Q: What does revPBE give for InAg3O2 [Pmma]?
A: The unit cell volume is 246.8 Å³, the number of formula units Z is 2 and the volume per atom is 20.56 Å³.